| compound | space group | theory | calculated band gap [eV] |
|---|---|---|---|
| KCu2VS4 | Ama2 | r2SCAN | 1.25 |
| Zr2FeP2 | C2/m | HSE06 | 0.00 |